First-principles data

With r²SCAN, we obtain for BaMnO2Se [Cmcm] a phonon entropy at 50 K of 18.0 J/(mol K), a phonon entropy at 100 K of 49.5 J/(mol K), a phonon entropy at 200 K of 101.5 J/(mol K), a phonon entropy at 298 K of 140.5 J/(mol K), a phonon entropy at 600 K of 219.0 J/(mol K) and a phonon entropy at 1000 K of 281.0 J/(mol K).
With r²SCAN, we obtain for AuNa3S2 [R-3c] a phonon entropy at 50 K of 27.0 J/(mol K), a phonon entropy at 100 K of 77.4 J/(mol K), a phonon entropy at 200 K of 158.4 J/(mol K), a phonon entropy at 298 K of 212.4 J/(mol K), a phonon entropy at 600 K of 313.8 J/(mol K) and a phonon entropy at 1000 K of 389.4 J/(mol K).
With r²SCAN, we obtain for β-GaNaO2 a phonon entropy at 50 K of 5.2 J/(mol K), a phonon entropy at 100 K of 20.8 J/(mol K), a phonon entropy at 200 K of 54.8 J/(mol K), a phonon entropy at 298 K of 83.2 J/(mol K), a phonon entropy at 600 K of 144.0 J/(mol K) and a phonon entropy at 1000 K of 192.4 J/(mol K).
Calculations on SrAs [P-62m] with r2SCAN+rVV10 yield a phonon entropy at 50 K of 9.8 J/(mol K), a phonon entropy at 100 K of 30.2 J/(mol K), a phonon entropy at 200 K of 59.8 J/(mol K), a phonon entropy at 298 K of 78.8 J/(mol K), a phonon entropy at 600 K of 113.0 J/(mol K) and a phonon entropy at 1000 K of 138.4 J/(mol K).
Calculations on BaF6O4Zr3 [Fm-3m] with r²SCAN yield a phonon entropy at 50 K of 14 J/(mol K), a phonon entropy at 100 K of 63 J/(mol K), a phonon entropy at 200 K of 182 J/(mol K), a phonon entropy at 298 K of 284 J/(mol K), a phonon entropy at 600 K of 501 J/(mol K) and a phonon entropy at 1000 K of 672 J/(mol K).
Calculations on YMnTeO6 [C2/c] with r2SCAN+U yield a phonon entropy at 50 K of 8.1 J/(mol K), a phonon entropy at 100 K of 36.0 J/(mol K), a phonon entropy at 200 K of 100.8 J/(mol K), a phonon entropy at 298 K of 160.2 J/(mol K), a phonon entropy at 600 K of 292.5 J/(mol K) and a phonon entropy at 1000 K of 401.4 J/(mol K).
With r²SCAN, we obtain for chalcopyrite Ga0.5Al0.5P a phonon entropy at 50 K of 3.0 J/(mol K), a phonon entropy at 100 K of 11.6 J/(mol K), a phonon entropy at 200 K of 30.4 J/(mol K), a phonon entropy at 298 K of 45.8 J/(mol K), a phonon entropy at 600 K of 77.6 J/(mol K) and a phonon entropy at 1000 K of 102.4 J/(mol K).
With r²SCAN, we obtain for N2WZn [P63/mmc] a phonon entropy at 50 K of 4.0 J/(mol K), a phonon entropy at 100 K of 18.8 J/(mol K), a phonon entropy at 200 K of 49.6 J/(mol K), a phonon entropy at 298 K of 76.4 J/(mol K), a phonon entropy at 600 K of 135.6 J/(mol K) and a phonon entropy at 1000 K of 184.0 J/(mol K).